DFT results

Au4Ba2CaGa3 in No. 115
functional: r²SCAN
V/N: 25 Å^3/atom

Pb3HgSeTe3 in Amm2
functional: PET-MAD-S 1.6 (machine-learned potential)
V/N: 34 Å^3/atom